DFT results

Compound; Space group; Theory; Result
rhombohedral In2NP; R3m; SevenNet-0 (machine-learned potential); unit cell volume (hexagonal axes, 12 atoms) 249.8 Å³
rhombohedral Sn3Si7; R3m; r2SCAN+rVV10; "unit cell volume (hexagonal axes) 722.3 Å³; number of formula units Z 3; volume per atom 24.08 Å³"
monoclinic Sn4S5TeSe2; Pm; PBE+D3(BJ); "unit cell volume 294.4 Å³; number of atoms in the cell 12"
tetragonal In5MnLa; P4/mmm; DFT-r2SCAN; "unit cell volume 176.9 Å³; number of atoms in the cell 7"
KAg3ZrSeS3; R3m; MACE-MPA-0+D3(BJ) (machine-learned potential); "unit cell volume (hexagonal axes) 701.9 Å³; number of atoms in the cell 27; volume per atom 26.00 Å³"
cubic Sr3AsBr3; Pm-3m; MS0; "unit cell volume (Z = 1) 248.1 Å³; volume per atom 35.44 Å³"
tetragonal Ga5CoEu; P4/mmm; DFT-r2SCAN; unit cell volume (Z = 1) 122.1 Å³
hexagonal NbOsRb2O6; P-6m2; DFT-r2SCAN; "unit cell volume 287.8 Å³; number of formula units Z 2"
beta-barium fluorozirconate; -; DFT-r2SCAN; "unit cell volume (32 atoms) 479.4 Å³; volume per atom 14.98 Å³"
monoclinic SnSi2O6; C2; r2SCAN+D3(BJ)-ATM; "unit cell volume 247.2 Å³; number of formula units Z 2"
BaLaNiO4; Cmcm; PBE+U; unit cell volume (28 atoms) 397.0 Å³
åkermanite (dicalcium magnesium disilicate); -; DFT-HSE06; "unit cell volume 307.2 Å³; number of atoms in the cell 24"
tetragonal CdLiCsSe2; I-4m2; DFT-r2SCAN; "unit cell volume (Z = 2) 287.8 Å³; volume per atom 28.78 Å³"
orthorhombic ReW4Si10; Immm; DFT-r2SCAN; unit cell volume (Z = 2) 399.9 Å³
cubic ZnMg; Fd-3m; DFT-r2SCAN; "unit cell volume 274.7 Å³; number of formula units Z 8; volume per atom 17.17 Å³"
orthorhombic CrV3B2; Fmm2; DFT-PBEsol; "unit cell volume (24 atoms) 238.6 Å³; volume per atom 9.943 Å³"
WC-type vanadium(III) nitride; -; DFT-r2SCAN; unit cell volume (Z = 1) 17.05 Å³
ScInN2; Cmmm; DFT-r2SCAN; unit cell volume (24 atoms) 290.6 Å³
monoclinic CrNaBr3; P2_1/c; r2SCAN+rVV10; "unit cell volume (Z = 4) 497.2 Å³; volume per atom 24.86 Å³"
hexagonal ZrTi4C2Se; P-6m2; DFT-r2SCAN; "unit cell volume 116.8 Å³; number of formula units Z 1; volume per atom 14.60 Å³"
cubic AlNiRuNb; F-43m; PET-OMat-S (machine-learned potential); unit cell volume (Z = 4) 229.6 Å³
RbPaCl14; P1; r2SCAN+rVV10; "unit cell volume 464.3 Å³; number of atoms in the cell 16"
SrHfFe2Ga10; Pmmm; DFT (LDA); "unit cell volume 226.1 Å³; number of atoms in the cell 14"
monoclinic SbP2O7; P2_1/c; DFT-r2SCAN; unit cell volume (Z = 8) 1065 Å³